Simulation summary

With HSE06 hybrid DFT, we obtain for B at the Cu position in stannite Cu2HgGeS4 (1 out of 8) a calculated max. energy gap near E_F of 1.142 eV and a calculated energy of the lowest unoccupied state relative to the highest occupied state of 1.142 eV. Experimentally, undoped Cu2HgGeS4 (high-temperature orthorhombic, Pmn21) has a band gap of 1.6 eV. Calculations on Na at the Ca position in CaMg2Ti2O7 (Imm2, orthorhombic) (1 out of 4) with r2SCAN meta-GGA yield a calculated max. energy gap near E_F of 2.751 eV and a calculated energy of the lowest unoccupied state relative to the highest occupied state of 0.000 eV. Calculations on Al5As4Sb (Cm, monoclinic) with TASK yield a calculated max. energy gap near E_F of 1.943 eV and a calculated energy of the lowest unoccupied state relative to the highest occupied state of 1.943 eV. Calculations on PdCuGaO4 (Imma, orthorhombic) with HSE06 hybrid DFT yield a calculated max. energy gap near E_F of 0.769 eV and a calculated energy of the lowest unoccupied state relative to the highest occupied state of 0.769 eV.